First-principles data

According to MACE-MPA-0+D3(BJ) (machine-learned potential), monoclinic SnZnO2 [P21/m, no. 11] has a volume of the conventional unit cell (Z = 2) of 115.8 Å³.
At the r2SCAN level, tetragonal TaAl [P4/mmm, no. 123] shows a volume of the conventional unit cell of 33.11 Å³, a number of formula units Z of 1 and a volume per atom of 16.56 Å³.
At the PET-OMat-S (machine-learned potential) level, monoclinic MoV3Se8 [C2/m, no. 12] shows a volume of the conventional unit cell of 466.5 Å³ and a number of atoms in the cell of 24.
At the r2SCAN level, triclinic Rb4Pb2Hf3O7 [P-1, no. 2] shows a volume of the conventional unit cell of 1622 Å³, a number of atoms in the cell of 64 and a volume per atom of 25.34 Å³.